DFT results

Crystal  Space group  Case  Functional  Remark  Result
KZnAs  P6₃/mmc  bands: hse06, direction: fastest, kelvin: 300, field: 100, length: 50  ensemble Monte Carlo (on r2SCAN's valleys corrected by HSE06)  -  maximum drift velocity of electrons 1.82 10⁷ cm/s; field at which electrons reach 90% of their maximum velocity 10 kV/cm; field at the electrons' peak velocity 14 kV/cm; fall of the electrons' velocity between the field of its maximum and twice that field 34 %; drift velocity of electrons at 100 kV/cm 0.58 10⁷ cm/s; mean energy of electrons at 100 kV/cm 0.653 eV
Cs2RbCo(CN)6  P21/c  (010) surface, ending in N (out of CN2) over CN (out of CN2), C, Cs, N, C, RbCo, C, N, Cs, C, CN2, CN2 and C  r²SCAN  -  outer atoms move out from slab middle (N) -0.21 Å
CaPdAuGe₂  I-4m2  -  r²SCAN  -  shear modulus 27.0 GPa; Young's modulus 73.7 GPa; Poisson ratio 0.37; density 8.30 g/cm³; hydrostatic bulk modulus 90.7 GPa; universal anisotropy index 1.0
NaBaP  P-62m  -  r2SCAN+rVV10  without LO-TO splitting  highest zone-center phonon 215 cm-1
CoInTiS₃(001) slab  P2₁/m  terminated by S over TiS  r²SCAN  -  moment within spheres of topmost atoms (Co) 1.71 μB
LaCuMg2Se4  Cmcm  -  r²SCAN  -  electron mass (along b) 0.40 m_e; electron mass (along a) 0.46 m_e; electron mass (along c) 0.48 m_e
Sr₂IrNbO₆  C2/m  -  PBEsol+DMFT at 600 K  -  magnetic ions' share of the states at the poorer edge of the gap by DMFT, taken as 0 if there is no gap or a wide band sets it 0.00 %
ZnGa₂GeN₄(101) slab  I-42m  terminated by half a plane of Zn over N, from the bulk band edges  r²SCAN  -  surface ionization energy 5.9 eV